Within r²SCAN, orthorhombic Ta-W-Mo compound TaWMo in #42 is found to have a conventional cell volume (12 atoms) of 196.6 Å³. Sr4SbAsBr2 in P21/m was studied in MACE-MPA-0 (machine-learned potential), where its conventional cell volume (16 atoms) equals 577.0 Å³ and its volume per atom equals 36.06 Å³. Within r²SCAN+U, fluorite-type MnF2 is found to have a unit cell volume of 138.6 Å³ and a number of formula units Z of 4. triclinic In2Ge4O11 in #2 was studied in rev-vdW-DF2, where its unit-cell volume (Z = 1) equals 273.8 Å³. Ti3GeO8 in P2/m was studied in HSE, where its volume of the conventional unit cell (12 atoms) equals 120.6 Å³ and its volume per atom equals 10.05 Å³. Within r²SCAN, hexagonal vanadium gallium nitride (V2GaN) in #194 is found to have a cell volume V of 93.28 Å³ and a number of formula units Z of 2. rhombohedral nickel chromium oxide (NiCrO3) in #161 was studied in r²SCAN+U, where its unit cell volume (hexagonal axes, 30 atoms) equals 283.5 Å³. Within GGA-PBEsol, tetragonal Fe-Pt compound FePt3 in #123 is found to have a volume of the unit cell (4 atoms) of 57.43 Å³.